First-principles data

When NdCu2Ge2 in I4/mmm, tetragonal is calculated with DFT-r2SCAN, the plasma energy is 5.15 eV, the r.m.s. Fermi speed is 8.65 ×10⁵ m/s and the product of electrical resistivity ρ and carrier mean free path λ is 16.4 ×10⁻¹⁶ Ω m². We ran DFT-r2SCAN on Y3Rh2Ga9 in Immm, orthorhombic and found that its plasma energy is 3.07 eV, its r.m.s. Fermi speed is 4.28 ×10⁵ m/s, its product of electrical resistivity ρ and carrier mean free path λ is 26.0 ×10⁻¹⁶ Ω m², its smallest intraband plasma frequency is 2.78 eV, its maximum plasma frequency is 3.59 eV and its ρλ along the most favorable axis is 21.3 ×10⁻¹⁶ Ω m². We ran DFT-r2SCAN on HfTa2Fe3 in P4/mmm, tetragonal and found that its plasma energy is 3.82 eV, its r.m.s. Fermi speed is 3.89 ×10⁵ m/s, its product of electrical resistivity ρ and carrier mean free path λ is 14.6 ×10⁻¹⁶ Ω m², its smallest intraband plasma frequency is 2.92 eV, its maximum plasma frequency is 4.19 eV and its ρλ along the most favorable axis is 12.5 ×10⁻¹⁶ Ω m². When ScCr6Ge6 in Amm2, orthorhombic is calculated with DFT-r2SCAN, the plasma energy is 1.43 eV, the r.m.s. Fermi speed is 2.14 ×10⁵ m/s, the product of electrical resistivity ρ and carrier mean free path λ is 57.1 ×10⁻¹⁶ Ω m², the smallest intraband plasma frequency is 0.96 eV, the maximum plasma frequency is 1.93 eV and the ρλ along the most favorable axis is 35.0 ×10⁻¹⁶ Ω m². We ran r2SCAN+rVV10 on Sr8Bi5S in I-4, tetragonal and found that its plasma energy is 1.43 eV, its r.m.s. Fermi speed is 2.32 ×10⁵ m/s, its product of electrical resistivity ρ and carrier mean free path λ is 59.7 ×10⁻¹⁶ Ω m², its smallest intraband plasma frequency is 1.43 eV, its maximum plasma frequency is 1.44 eV and its ρλ along the most favorable axis is 58.5 ×10⁻¹⁶ Ω m². We ran DFT-r2SCAN on CaAu5Al in I-4m2, tetragonal and found that its plasma energy is 4.79 eV, its r.m.s. Fermi speed is 6.88 ×10⁵ m/s, its product of electrical resistivity ρ and carrier mean free path λ is 16.8 ×10⁻¹⁶ Ω m², its smallest intraband plasma frequency is 4.66 eV, its maximum plasma frequency is 4.86 eV and its ρλ along the most favorable axis is 16.1 ×10⁻¹⁶ Ω m². When AgIn12Bi6 in R-3, rhombohedral is calculated with r2SCAN+rVV10, the plasma energy is 3.88 eV, the r.m.s. Fermi speed is 6.21 ×10⁵ m/s, the product of electrical resistivity ρ and carrier mean free path λ is 21.7 ×10⁻¹⁶ Ω m², the smallest intraband plasma frequency is 3.82 eV, the maximum plasma frequency is 4.01 eV and the ρλ along the most favorable axis is 21.0 ×10⁻¹⁶ Ω m². We ran DFT-r2SCAN on Th5Sc3 in P4/mmm, tetragonal and found that its plasma energy is 3.50 eV, its r.m.s. Fermi speed is 3.37 ×10⁵ m/s, its product of electrical resistivity ρ and carrier mean free path λ is 15.1 ×10⁻¹⁶ Ω m², its smallest intraband plasma frequency is 2.86 eV, its maximum plasma frequency is 3.78 eV and its ρλ along the most favorable axis is 13.1 ×10⁻¹⁶ Ω m². When Hf2Zn3Al in Fmmm, orthorhombic is calculated with DFT-r2SCAN, the plasma energy is 3.77 eV, the r.m.s. Fermi speed is 4.83 ×10⁵ m/s, the product of electrical resistivity ρ and carrier mean free path λ is 17.6 ×10⁻¹⁶ Ω m², the smallest intraband plasma frequency is 3.50 eV, the maximum plasma frequency is 4.17 eV and the ρλ along the most favorable axis is 15.5 ×10⁻¹⁶ Ω m². We ran DFT-r2SCAN on Cr3NiSb4 in P-3m1, trigonal and found that its plasma energy is 3.31 eV, its r.m.s. Fermi speed is 5.87 ×10⁵ m/s, its product of electrical resistivity ρ and carrier mean free path λ is 28.5 ×10⁻¹⁶ Ω m², its smallest intraband plasma frequency is 2.58 eV, its maximum plasma frequency is 3.61 eV and its ρλ along the most favorable axis is 23.9 ×10⁻¹⁶ Ω m². When Ca3ScGa4 in P4/mmm, tetragonal is calculated with DFT-r2SCAN, the plasma energy is 4.82 eV, the r.m.s. Fermi speed is 6.48 ×10⁵ m/s, the product of electrical resistivity ρ and carrier mean free path λ is 15.2 ×10⁻¹⁶ Ω m², the smallest intraband plasma frequency is 3.86 eV, the maximum plasma frequency is 5.23 eV and the ρλ along the most favorable axis is 13.3 ×10⁻¹⁶ Ω m². We ran DFT-r2SCAN on Gd3RhAl3Ge2 in P-62m and found that its plasma energy is 2.44 eV, its r.m.s. Fermi speed is 3.92 ×10⁵ m/s, its product of electrical resistivity ρ and carrier mean free path λ is 35.0 ×10⁻¹⁶ Ω m², its smallest intraband plasma frequency is 2.40 eV, its maximum plasma frequency is 2.53 eV and its ρλ along the most favorable axis is 28.3 ×10⁻¹⁶ Ω m². We ran DFT-r2SCAN on YScAu2Si2 in P3m1, trigonal and found that its plasma energy is 1.56 eV, its r.m.s. Fermi speed is 2.74 ×10⁵ m/s, its product of electrical resistivity ρ and carrier mean free path λ is 79.9 ×10⁻¹⁶ Ω m², its smallest intraband plasma frequency is 1.05 eV, its maximum plasma frequency is 1.76 eV and its ρλ along the most favorable axis is 66.2 ×10⁻¹⁶ Ω m². When Ni2GaAl2 in P-3m1, trigonal is calculated with DFT-r2SCAN, the plasma energy is 5.42 eV, the r.m.s. Fermi speed is 7.80 ×10⁵ m/s, the product of electrical resistivity ρ and carrier mean free path λ is 13.9 ×10⁻¹⁶ Ω m², the smallest intraband plasma frequency is 4.20 eV, the maximum plasma frequency is 5.94 eV and the ρλ along the most favorable axis is 11.6 ×10⁻¹⁶ Ω m². When Mn2Ni3Ge in R-3m is calculated with DFT-r2SCAN, the plasma energy is 2.82 eV, the r.m.s. Fermi speed is 2.45 ×10⁵ m/s, the product of electrical resistivity ρ and carrier mean free path λ is 17.6 ×10⁻¹⁶ Ω m², the smallest intraband plasma frequency is 2.48 eV, the maximum plasma frequency is 3.41 eV and the ρλ along the most favorable axis is 13.1 ×10⁻¹⁶ Ω m². When Cu6ZnIn in Pmm2, orthorhombic is calculated with DFT-r2SCAN, the plasma energy is 8.11 eV, the r.m.s. Fermi speed is 10.7 ×10⁵ m/s, the product of electrical resistivity ρ and carrier mean free path λ is 8.44 ×10⁻¹⁶ Ω m², the smallest intraband plasma frequency is 7.46 eV, the maximum plasma frequency is 9.02 eV and the ρλ along the most favorable axis is 7.00 ×10⁻¹⁶ Ω m². When Ti5ZnAl2 in I4/mmm, tetragonal is calculated with DFT-r2SCAN, the plasma energy is 2.97 eV, the r.m.s. Fermi speed is 2.33 ×10⁵ m/s, the product of electrical resistivity ρ and carrier mean free path λ is 14.7 ×10⁻¹⁶ Ω m², the smallest intraband plasma frequency is 2.31 eV, the maximum plasma frequency is 3.25 eV and the ρλ along the most favorable axis is 11.9 ×10⁻¹⁶ Ω m². When Zr2RhB6 in Pbam, orthorhombic is calculated with DFT-r2SCAN, the plasma energy is 2.37 eV, the r.m.s. Fermi speed is 3.37 ×10⁵ m/s, the product of electrical resistivity ρ and carrier mean free path λ is 32.5 ×10⁻¹⁶ Ω m², the smallest intraband plasma frequency is 2.07 eV, the maximum plasma frequency is 2.60 eV and the ρλ along the most favorable axis is 27.0 ×10⁻¹⁶ Ω m². We ran DFT-r2SCAN on Hf4Zr3In in Immm, orthorhombic and found that its plasma energy is 2.91 eV, its r.m.s. Fermi speed is 2.79 ×10⁵ m/s, its product of electrical resistivity ρ and carrier mean free path λ is 17.4 ×10⁻¹⁶ Ω m², its smallest intraband plasma frequency is 2.50 eV, its maximum plasma frequency is 3.11 eV and its ρλ along the most favorable axis is 14.9 ×10⁻¹⁶ Ω m². We ran DFT-r2SCAN on MgRhZn4 in Pmma, orthorhombic and found that its plasma energy is 5.47 eV, its r.m.s. Fermi speed is 7.58 ×10⁵ m/s, its product of electrical resistivity ρ and carrier mean free path λ is 13.0 ×10⁻¹⁶ Ω m², its smallest intraband plasma frequency is 4.84 eV, its maximum plasma frequency is 6.18 eV and its ρλ along the most favorable axis is 10.8 ×10⁻¹⁶ Ω m². We ran DFT-r2SCAN on Sr3Ga4Al2 in P-6m2, hexagonal and found that its plasma energy is 3.52 eV, its r.m.s. Fermi speed is 5.41 ×10⁵ m/s, its product of electrical resistivity ρ and carrier mean free path λ is 23.4 ×10⁻¹⁶ Ω m², its smallest intraband plasma frequency is 2.55 eV, its maximum plasma frequency is 3.91 eV and its ρλ along the most favorable axis is 19.1 ×10⁻¹⁶ Ω m². We ran DFT-r2SCAN on Co2Ni3 in I4/mmm, tetragonal and found that its plasma energy is 7.00 eV, its r.m.s. Fermi speed is 5.27 ×10⁵ m/s, its product of electrical resistivity ρ and carrier mean free path λ is 6.60 ×10⁻¹⁶ Ω m², its smallest intraband plasma frequency is 6.70 eV, its maximum plasma frequency is 7.15 eV and its ρλ along the most favorable axis is 5.74 ×10⁻¹⁶ Ω m². When Ni2VGa in I4/mmm, tetragonal is calculated with DFT-r2SCAN, the plasma energy is 3.05 eV, the r.m.s. Fermi speed is 2.85 ×10⁵ m/s, the product of electrical resistivity ρ and carrier mean free path λ is 15.6 ×10⁻¹⁶ Ω m², the smallest intraband plasma frequency is 2.42 eV, the maximum plasma frequency is 3.31 eV and the ρλ along the most favorable axis is 13.6 ×10⁻¹⁶ Ω m². When V4Fe5Al in P4/mmm is calculated with DFT-r2SCAN, the plasma energy is 3.14 eV, the r.m.s. Fermi speed is 2.82 ×10⁵ m/s, the product of electrical resistivity ρ and carrier mean free path λ is 16.2 ×10⁻¹⁶ Ω m², the smallest intraband plasma frequency is 0.38 eV, the maximum plasma frequency is 3.84 eV and the ρλ along the most favorable axis is 10.9 ×10⁻¹⁶ Ω m². We ran r2SCAN+rVV10 on La4Sb3S in P2/c, monoclinic and found that its plasma energy is 3.03 eV, its r.m.s. Fermi speed is 6.29 ×10⁵ m/s, its product of electrical resistivity ρ and carrier mean free path λ is 34.0 ×10⁻¹⁶ Ω m², its smallest intraband plasma frequency is 2.93 eV, its maximum plasma frequency is 3.19 eV and its ρλ along the most favorable axis is 31.5 ×10⁻¹⁶ Ω m². When V2MoCr3 in Cmmm, orthorhombic is calculated with DFT-r2SCAN, the plasma energy is 5.53 eV, the r.m.s. Fermi speed is 4.60 ×10⁵ m/s, the product of electrical resistivity ρ and carrier mean free path λ is 8.39 ×10⁻¹⁶ Ω m², the smallest intraband plasma frequency is 4.96 eV, the maximum plasma frequency is 6.15 eV and the ρλ along the most favorable axis is 6.86 ×10⁻¹⁶ Ω m². When MgAu8 in I4/mmm, tetragonal is calculated with DFT-r2SCAN, the plasma energy is 7.36 eV, the r.m.s. Fermi speed is 11.2 ×10⁵ m/s, the product of electrical resistivity ρ and carrier mean free path λ is 10.6 ×10⁻¹⁶ Ω m², the smallest intraband plasma frequency is 7.28 eV, the maximum plasma frequency is 7.51 eV and the ρλ along the most favorable axis is 10.3 ×10⁻¹⁶ Ω m². When Rh3In2Sn in P-3m1, trigonal is calculated with DFT-r2SCAN, the plasma energy is 5.28 eV, the r.m.s. Fermi speed is 5.18 ×10⁵ m/s, the product of electrical resistivity ρ and carrier mean free path λ is 11.1 ×10⁻¹⁶ Ω m², the smallest intraband plasma frequency is 5.27 eV, the maximum plasma frequency is 5.28 eV and the ρλ along the most favorable axis is 11.0 ×10⁻¹⁶ Ω m². When Mg3In4Ga in C2/m, monoclinic is calculated with DFT-r2SCAN, the plasma energy is 7.29 eV, the r.m.s. Fermi speed is 11.6 ×10⁵ m/s, the product of electrical resistivity ρ and carrier mean free path λ is 11.4 ×10⁻¹⁶ Ω m², the smallest intraband plasma frequency is 6.79 eV, the maximum plasma frequency is 7.78 eV and the ρλ along the most favorable axis is 10.1 ×10⁻¹⁶ Ω m². We ran DFT-r2SCAN on hexagonal niobium diboride and found that its plasma energy is 8.68 eV, its r.m.s. Fermi speed is 8.96 ×10⁵ m/s, its product of electrical resistivity ρ and carrier mean free path λ is 6.07 ×10⁻¹⁶ Ω m², its smallest intraband plasma frequency is 8.59 eV, its maximum plasma frequency is 8.88 eV and its ρλ along the most favorable axis is 5.92 ×10⁻¹⁶ Ω m².